DFT results

compound & space group & theory & result \\
\hline
SnMg2Ca2Ge & Imma, No. 74 & DFT (PBEsol) & conventional cell volume (24 atoms) 601.5 Å³ \\
SnCdSi2O6 & C2/c, No. 15 & r2SCAN meta-GGA & conventional cell volume 514.3 Å³; number of atoms in the cell 40; volume per atom 12.86 Å³ \\
Mn3Cl8 & R-3m & r²SCAN+rVV10 & conventional cell volume (hexagonal axes) 774.8 Å³; number of formula units Z 3 \\
TiHfCd2O6 & R3, No. 146 & MACE-MPA-0 (machine-learned potential) & conventional cell volume (hexagonal axes) 387.4 Å³; number of formula units Z 3 \\
InAlN2 & P4/mmm, No. 123 & MACE-MPA-0 (machine-learned potential) & conventional cell volume 43.82 Å³; number of atoms in the cell 4 \\
ScLiO2 & I41/amd, No. 141 & r2SCAN meta-GGA & conventional cell volume (16 atoms) 162.1 Å³; volume per atom 10.13 Å³ \\
Pt3Pb2Se6 & P3m1, No. 156 & HSE06 hybrid DFT & conventional cell volume (11 atoms) 283.8 Å³ \\
Sc2HgSeTe3 & P1, No. 1 & HSE06 hybrid DFT & conventional cell volume (Z = 1) 249.4 Å³ \\
ZnNiRuTa & F-43m, No. 216 & HSE06 hybrid DFT & conventional cell volume 221.2 Å³; number of atoms in the cell 16 \\
L12 Rh3V & - & SG4 & conventional cell volume 53.01 Å³; number of atoms in the cell 4 \\
inverse perovskite InSc3N & - & DFT-LDA & conventional cell volume (Z = 1) 83.71 Å³ \\
Mg5Se3S2 & P63/mmc, No. 194 & r²SCAN+rVV10 & conventional cell volume 384.4 Å³; number of formula units Z 2; volume per atom 19.22 Å³ \\
PtIrGeSi & Pm, No. 6 & DFT (PBE) & conventional cell volume 124.9 Å³; number of formula units Z 2 \\
ZnCd2MgO4 & R3m, No. 160 & SevenNet-0 (machine-learned potential) & conventional cell volume (hexagonal axes) 350.5 Å³; number of formula units Z 3 \\
ZnTe & F-43m & Stillinger-Weber (force field) & conventional cell volume 227.1 Å³; number of atoms in the cell 8; volume per atom 28.39 Å³ \\
MgCo2Al9 & P6/mmm & r2SCAN meta-GGA & conventional cell volume 199.4 Å³; number of formula units Z 1; volume per atom 16.62 Å³ \\